{"formula": "BaLa2Ti3O10", "sg": "Cmcm", "xc": "r2SCAN", "elastic stiffness C44 [GPa]": 78.7, "elastic stiffness C55 [GPa]": 96.8, "elastic stiffness C66 [GPa]": 50.5}
{"formula": "inverse spinel Al2NiO4", "sg": "#74", "xc": "r²SCAN+U", "elastic stiffness C11 [GPa]": 385, "elastic stiffness C12 [GPa]": 106, "elastic stiffness C13 [GPa]": 174, "elastic stiffness C22 [GPa]": 412, "elastic stiffness C23 [GPa]": 159, "elastic stiffness C33 [GPa]": 361}
{"formula": "KH7C3O3", "sg": "#12", "xc": "r²SCAN+rVV10", "elastic stiffness C46 [GPa]": 0.2}
{"formula": "copper cobalt iridium sulfide (CuCoIrS4)", "sg": "#74", "xc": "r2SCAN", "elastic stiffness C44 [GPa]": 42.8, "elastic stiffness C55 [GPa]": 31.2, "elastic stiffness C66 [GPa]": 49.4}
{"formula": "thallium lead telluride (Tl4PbTe3)", "sg": "#140", "xc": "r²SCAN+rVV10", "elastic stiffness C11 [GPa]": 57.7, "elastic stiffness C12 [GPa]": 23.3, "elastic stiffness C13 [GPa]": 21.5, "elastic stiffness C33 [GPa]": 51.0, "elastic stiffness C44 [GPa]": 19.2, "elastic stiffness C66 [GPa]": 18.2}
{"formula": "La8P3Te3S", "sg": "R-3m", "xc": "r²SCAN+rVV10", "elastic stiffness C11 [GPa]": 110, "elastic stiffness C12 [GPa]": 33.1, "elastic stiffness C13 [GPa]": 48.0, "elastic stiffness C33 [GPa]": 90.0, "elastic stiffness C44 [GPa]": 48.6, "elastic stiffness C14 [GPa]": -21.0}
{"formula": "ReCO4N3H6", "sg": "#2", "xc": "r²SCAN+rVV10", "elastic stiffness C45 [GPa]": 2.8, "elastic stiffness C46 [GPa]": 0.3, "elastic stiffness C56 [GPa]": 1.8}
{"formula": "intermetallic Nb6Mo5Co", "sg": "#71", "xc": "r2SCAN", "elastic stiffness C11 [GPa]": 321, "elastic stiffness C12 [GPa]": 135, "elastic stiffness C13 [GPa]": 189, "elastic stiffness C22 [GPa]": 378, "elastic stiffness C23 [GPa]": 131, "elastic stiffness C33 [GPa]": 325}
{"formula": "potassium iridium oxide (KIrO3)", "sg": "#201", "xc": "r2SCAN", "elastic stiffness C11 [GPa]": 186, "elastic stiffness C12 [GPa]": 61.3, "elastic stiffness C44 [GPa]": 40.4}
{"formula": "barium cobalt tin oxide (BaCo2Sn2O7)", "sg": "#12", "xc": "r²SCAN+U", "elastic stiffness C44 [GPa]": 81.1, "elastic stiffness C55 [GPa]": 81.3, "elastic stiffness C66 [GPa]": 74.9, "elastic stiffness C15 [GPa]": -0.1, "elastic stiffness C25 [GPa]": 0.3, "elastic stiffness C35 [GPa]": -1.5}
{"formula": "lanthanum iridium germanide (La4Ir3Ge)", "sg": "#25", "xc": "r2SCAN", "elastic stiffness C44 [GPa]": 36.1, "elastic stiffness C55 [GPa]": 14.9, "elastic stiffness C66 [GPa]": 18.7}
{"formula": "lithium thallium indium chloride (LiTl2InCl6)", "sg": "#225", "xc": "r²SCAN+rVV10", "elastic stiffness C11 [GPa]": 53.7, "elastic stiffness C12 [GPa]": 20.8, "elastic stiffness C44 [GPa]": 17.4}
{"formula": "Zr5SbAs2", "sg": "#140", "xc": "r2SCAN", "elastic stiffness C11 [GPa]": 247, "elastic stiffness C12 [GPa]": 73.6, "elastic stiffness C13 [GPa]": 80.6, "elastic stiffness C33 [GPa]": 225, "elastic stiffness C44 [GPa]": 79.5, "elastic stiffness C66 [GPa]": 78.6}
{"formula": "barium lanthanum oxide (Ba4LaO5)", "sg": "#79", "xc": "r2SCAN", "elastic stiffness C11 [GPa]": 132, "elastic stiffness C12 [GPa]": 51.3, "elastic stiffness C13 [GPa]": 48.8, "elastic stiffness C33 [GPa]": 116, "elastic stiffness C44 [GPa]": 36.7, "elastic stiffness C66 [GPa]": 42.5}
{"formula": "intermetallic Ba2Ca3Pt2", "sg": "#12", "xc": "r2SCAN", "elastic stiffness C44 [GPa]": 15.8, "elastic stiffness C55 [GPa]": 9.4, "elastic stiffness C66 [GPa]": 18.1, "elastic stiffness C15 [GPa]": 4.1, "elastic stiffness C25 [GPa]": -0.7, "elastic stiffness C35 [GPa]": 9.2}
{"formula": "CsPO2S", "sg": "#2", "xc": "r²SCAN+rVV10", "elastic stiffness C11 [GPa]": 29.4, "elastic stiffness C12 [GPa]": 13.7, "elastic stiffness C13 [GPa]": 15.8, "elastic stiffness C22 [GPa]": 31.4, "elastic stiffness C23 [GPa]": 11.2, "elastic stiffness C33 [GPa]": 33.2}